Simulation summary

Ti2NbAuC (P4/mmm) | r²SCAN | ρλ along the worst axis: 19.1 ×10⁻¹⁶ Ω m² | spin polarization P of the electric current: -16 %
Hf2TaRh (P4/mmm) | r²SCAN | ρλ along the worst axis: 25.1 ×10⁻¹⁶ Ω m²
Ru3IrGa4 (Pmmm) | r²SCAN | ρλ along the worst axis: 10.9 ×10⁻¹⁶ Ω m² | spin polarization P of the electric current: -1 %
MnCo4Ga3 (Pmmm) | r²SCAN | ρλ along the worst axis: 42.4 ×10⁻¹⁶ Ω m² | spin polarization P of the electric current: 25 %
La2IrGa12 (P4/nbm) | r²SCAN | ρλ along the worst axis: 67.5 ×10⁻¹⁶ Ω m²
LaPdAl3 (Pnma) | r²SCAN | ρλ along the worst axis: 51.8 ×10⁻¹⁶ Ω m²
Mg6Pd5Zn (Immm) | r²SCAN | ρλ along the worst axis: 12.6 ×10⁻¹⁶ Ω m²
Zr5Rh (P4/mmm) | r²SCAN | ρλ along the worst axis: 22.5 ×10⁻¹⁶ Ω m²
Fe2P-type dimanganese phosphide (P-62m) | r²SCAN | ρλ along the worst axis: 23.0 ×10⁻¹⁶ Ω m² | spin polarization P of the electric current: -1 %
Hf3Ni2Pd2P4 (Pm) | r²SCAN | ρλ along the worst axis: 186 ×10⁻¹⁶ Ω m²
ThMn12-type YFe12 (I4/mmm) | r²SCAN | ρλ along the worst axis: 18.1 ×10⁻¹⁶ Ω m² | spin polarization P of the electric current: 66 %
La2Mn2Cu15 (R-3m) | r²SCAN | ρλ along the worst axis: 22.0 ×10⁻¹⁶ Ω m²
Mg4Ni3Pd (R-3m) | r²SCAN | ρλ along the worst axis: 11.6 ×10⁻¹⁶ Ω m² | spin polarization P of the electric current: 46 %
La2Pt4ZnSb3 (P-4m2) | r²SCAN | ρλ along the worst axis: 29.7 ×10⁻¹⁶ Ω m²
PdAg8 (I4/mmm) | r²SCAN | ρλ along the worst axis: 14.1 ×10⁻¹⁶ Ω m²
Hf3O (R32) | r²SCAN | ρλ along the worst axis: 64.1 ×10⁻¹⁶ Ω m²